Computed values

Calculations on C28H16N2 in No. 15 with r²SCAN+D3(BJ) yield a unit cell volume of 1829 Å³ and a number of atoms in the cell of 184.
Calculations on Cu1 Ir1 Ni6 Ru8 in No. 12 with HSE12 yield a unit-cell volume of 392.2 Å³, a number of formula units Z of 2 and a volume per atom of 12.25 Å³.
With r²SCAN+rVV10, we obtain for Ba2 Gd1 K1 O4 in No. 114 a volume of the unit cell (Z = 2) of 334.9 Å³.
With r²SCAN, we obtain for Ni4 Sc3 Y1 in No. 166 a volume of the unit cell (hexagonal axes) of 397.4 Å³, a number of atoms in the cell of 24 and a volume per atom of 16.56 Å³.
With r²SCAN+rVV10, we obtain for CO (carbon monoxide) in No. 62 a unit cell volume (8 atoms) of 153.1 Å³.
With r²SCAN, we obtain for Co1 Cr1 N2 in No. 122 a cell volume V (Z = 4) of 166.1 Å³.
Calculations on InGa5BAs7 in R3m with GFN1-xTB (tight binding) yield a unit cell volume (hexagonal axes, 42 atoms) of 947.3 Å³.
With GGA-PBEsol, we obtain for ordered PbS0.5Se0.25Te0.25 in No. 6 a unit cell volume (8 atoms) of 231.4 Å³.
With PET-OMAD-S (machine-learned potential), we obtain for GeBi2SeTe3 in Imm2 a cell volume V (14 atoms) of 442.5 Å³ and a volume per atom of 31.61 Å³.
With r²SCAN, we obtain for Sr2Ca2As2O in Cmm2 a cell volume V of 705.4 Å³ and a number of atoms in the cell of 28.
Calculations on Ge1 Pt2 in No. 139 with r²SCAN yield a volume of the conventional unit cell of 201.8 Å³, a number of formula units Z of 4 and a volume per atom of 16.82 Å³.
With AM05, we obtain for ReRh3 in P63/mmc a cell volume V (Z = 2) of 108.7 Å³.
Calculations on Ag1 Co3 Ta1 Ti1 in No. 160 with EAM (force field) yield a unit cell volume (hexagonal axes, Z = 3) of 258.4 Å³.
With optB86b-vdW, we obtain for Ta1 Ti1 W2 in No. 6 a cell volume V (Z = 1) of 65.27 Å³ and a volume per atom of 16.32 Å³.
With r²SCAN, we obtain for LaP5O14 in Pmna a conventional cell volume of 1073 Å³, a number of formula units Z of 4 and a volume per atom of 13.41 Å³.
Calculations on CuAu-ordered GaInP2 in P-4m2 with MS2 yield a unit cell volume of 92.27 Å³, a number of formula units Z of 1 and a volume per atom of 23.07 Å³.